DFT-LDA run on Co2HfSi2 (I4/mmm, tetragonal) finished: unit cell volume = 127.3 Å³, number of atoms in the cell = 10
r²SCAN run on Ga2MoO6 (P-31m, trigonal) finished: unit cell volume = 89.64 Å³, number of atoms in the cell = 9
r²SCAN run on ZnCo2S4 (C2/m, monoclinic) finished: unit cell volume = 219.8 Å³, number of formula units Z = 2
GGA-PBEsol run on RbYSSe (R3m, rhombohedral) finished: unit cell volume (hexagonal axes, Z = 3) = 335.2 Å³, volume per atom = 27.93 Å³
r2SCAN+rVV10 run on TaSb3O7 (P1, triclinic) finished: unit cell volume (Z = 4) = 645.0 Å³
PBEsol+D3 run on NaLiSO (P3m1, trigonal) finished: unit cell volume = 126.9 Å³, number of atoms in the cell = 8
r²SCAN run on La2SiO4(CN2) (P21/c) finished: unit cell volume = 537.6 Å³, number of formula units Z = 4
DFT-LDA run on Zr2TiS3H3Cl3 (Cm) finished: unit cell volume = 362.2 Å³, number of atoms in the cell = 24
r²SCAN run on Zr3RuLiZn (I4/mmm, tetragonal) finished: unit cell volume = 433.0 Å³, number of formula units Z = 4, volume per atom = 18.04 Å³
r²SCAN run on TiMnAu4Zn2 (P4/mmm) finished: unit cell volume = 129.6 Å³, number of atoms in the cell = 8
r²SCAN run on AcCo2Al9 (P6/mmm, hexagonal) finished: unit cell volume (12 atoms) = 208.3 Å³
PET-MAD-S 1.6 (machine-learned potential) run on Nb finished: unit cell volume (2 atoms) = 36.45 Å³
r2SCAN+rVV10 run on Cs2PaTeI5 (I4mm, tetragonal) finished: unit cell volume = 811.3 Å³, number of formula units Z = 2, volume per atom = 45.07 Å³
HSE run on Ag2InRhO4 (P-31m, trigonal) finished: unit cell volume (Z = 3) = 328.1 Å³
MS-B86bl run on Hf3ScAs2 (P-4m2, tetragonal) finished: unit cell volume = 113.1 Å³, number of atoms in the cell = 6, volume per atom = 18.84 Å³
HSE run on RbMgSbI6 (P312, trigonal) finished: unit cell volume = 422.7 Å³, number of formula units Z = 1